DFT results

r2SCAN+rVV10 predicts that TiSnSi2Se6 [R3] has a total magnetic moment of 0.00 μB per formula unit.